DFT results

According to r2SCAN, Cs3NpF7 in Cm has an electron density-of-states effective mass of 38 m_e, a N_c at 300 K of 5.9e+21 cm^-3, a CB1–CB2 separation within the CBM spin channel of 0.00 eV, a hole density-of-states effective mass of 43 m_e, a valence-band effective DOS at 300 K of 7e+21 cm^-3 and a valence-band separation E_v1 − E_v2 within the VBM spin channel of 0.00 eV.
At the optB88-vdW level, NaRa2O6Br in Fm-3m (-1.5% biaxial strain in the (001) plane) shows a lowest zone-centre optic mode frequency (negative when imaginary) of 92.34 cm⁻¹.
According to r2SCAN+rVV10, C4H8BF4LiO in P21/c has a nearest-neighbour bond length d(H–C) of 1.09 Å, a nearest-neighbour bond length d(B–F) of 1.37 Å, a nearest-neighbour bond length d(C–O) of 1.44 Å and a nearest-neighbour bond length d(Li–F) of 1.84 Å.
According to r2SCAN+rVV10, CaAs in P6_3/mmc has a density of states at the Fermi level of 0.23 per eV per atom.
At the r2SCAN level, RhSc6Se2 in P-62m shows an average Bader charge of Sc of 1.19 e, an average Bader charge of Rh of -3.53 e and an average Bader charge of Se of -1.81 e.
According to HSE06+BSE, tetragonal SrC2 in I4/mmm ((001) plane strained biaxially by -4.5%) has a ground-state direct-exciton binding energy of 0.667 eV and an index of refraction at 589 nm (excitons included) of 2.069.
According to r2SCAN+D3(BJ), Pt2ZrVS8 in P3m1 has an atomic volume of 19.3 Å³ per atom.
According to HISS, Mg4ZnS2Se3 in Imm2 (-0.75% biaxial strain in the (001) plane) has a calculated direct band gap of 4.081 eV.
At the r2SCAN shifted to the HSE06 gap + SOC level, Sr2ZnBiP in P21/m shows a zero-frequency electronic refractive index of 3.28, an optical dielectric constant of 10.8, an index of refraction at 589 nm of 3.54, a long-wavelength birefringence of 0.832, a birefringence at 589 nm of 0.553 and an absorption threshold for vertical transitions at α = 1 μm⁻¹ of 0.95 eV.
At the r2SCAN with HSE06 band edges level, Ba on Si's site in alpha-Si3N4 in P31c (site 6c at 0.08 0.51 0) (remark: further charges may be stable) shows a zero-phonon transition energy for electron capture by the q = -1 defect of 2.94 eV, a Franck–Condon shift for electron capture at charge -1 of 0.91 eV, a ⟨ħω⟩ (e⁻ capture, initial q = -1) of 90 meV, a Huang–Rhys factor (lower bound) for electron capture in the -1 charge state of 10.2, a classical ΔE_b for nonradiative electron capture at charge -1 of 1.12 eV and a peak emission energy E_em for electron capture at charge -1 (if radiative) of 2.02 eV.
According to r2SCAN, La3RhIn3Pb2 in P-62m has a La 5d partial density of states at the Fermi level per eV per La atom of 0.60, a La 4f partial density of states at the Fermi level per eV per La atom of 0.060, a Rh 4d partial density of states at the Fermi level per eV per Rh atom of 0.65, an In 5s partial density of states at the Fermi level per eV per In atom of 0.093, an In 5p partial density of states at the Fermi level per eV per In atom of 0.22 and a Pb 6s partial density of states at the Fermi level per eV per Pb atom of 0.048.
According to r2SCAN+rVV10, C12H19Cl3O3Si2 in P-1 has an atomic volume of 10.4 Å³ per atom.
According to r2SCAN, Te2O5 in P2_1 has an upper limit of the phonon spectrum of 827 cm⁻¹, a frequency of the highest longitudinal optical (LO) mode at the Γ point of 827 cm⁻¹, a mean vibrational frequency of 383 cm⁻¹, a Debye temperature from the mean phonon frequency of 736 K, a largest phonon band gap of 65 cm⁻¹ and an energy of zero-point lattice vibrations of 71.3 meV atom⁻¹.
According to r2SCAN+rVV10, C12H16N6O20Zn in P-1 has an atomic volume of 9.3 Å³ per atom.
According to r2SCAN, AuRbH4 in C2/c has a dE_g/dP of -134 meV/GPa, a calculated band gap volume deformation potential of 1.46 eV, a calculated direct band gap deformation potential ∂E_g,dir/∂ln V of 0.74 eV and a K of 10.9 GPa.
At the r2SCAN level, HfAsS in Immm shows a relative increase in electrical resistivity with temperature at 300 K of 0.36 % per K, a resistivity ρ at T = 77 K of 17 uOhm cm, an electrical resistivity ρ at 300 K of a 8 nm wire oriented along the most favourable of the three axes of 59 uOhm cm, an electronic mean free path λ at T = 300 K weighted by contribution to the current of 6.9 nm, a Drude momentum relaxation time at 300 K of 13 fs and an electronic thermal conductivity κ_e at 300 K estimated using the Wiedemann-Franz law of 7.4 W m⁻¹ K⁻¹.
At the r2SCAN level, Zn3MgLa2Ge4 in P-4m2 shows an atomic volume of 20.6 Å³ per atom.
At the r2SCAN with HSE06 band edges level, a Zr_In center in InSeO4H in P-1 (2i site, fractional coordinates 0.31, 0.69, 0.49, growth regime where this defect forms most readily) shows a defect formation energy at the valence band maximum (q = +1) of -1.89 eV, a defect formation energy at the valence band maximum (q = 0) of 2.27 eV and a defect formation energy at the valence band maximum (q = -1) of 6.17 eV.
According to HSE06, CdMg5O6 in Amm2 (fixed Mg5ZnO6 cell) has a calculated direct band gap of 4.265 eV.
According to r2SCAN+rVV10, Ga2S3 in R-3m has an E_exf per unit area of 18.2 meV Å⁻², a single-layer E_vac − E_VBM (E_vac − E_F for a metal) of 6.882 eV, an isolated-layer net areal moment density m/A of 0 μB per nm², a calculated monolayer E_g,dir − E_g of 0.34 eV and a calculated ΔE_g (free-standing 1L − bulk) of 0.35 eV.
At the r2SCAN level, Al3NiHf in Pnma shows a modulus of the nickel nuclear quadrupole coupling e²Qq/h of 11.2 MHz and a highest pure quadrupole resonance frequency of nickel of 5.71 MHz.
At the HSE06 level, C6H14F4N2O2Zr in P-1 shows a calculated direct band gap of 6.15 eV and a calculated E_gap with SO coupling of 6.12 eV.
According to PET-MAD-S 1.6 (machine-learned potential), Al3InSc4N8 in R3m (remark: without LO-TO splitting) has a highest Γ-point phonon frequency of 730 cm⁻¹.
According to r2SCAN with HSE06 band edges, interstitial O in SrAl4O7 in C2/c (in the growth that favours it most) (remark: further charges may be stable) has a defect formation energy at the valence band maximum (q = 0) of 2.37 eV, a defect formation energy at the valence band maximum (q = -1) of 4.63 eV and a defect formation energy at the valence band maximum (q = -2) of 7.38 eV.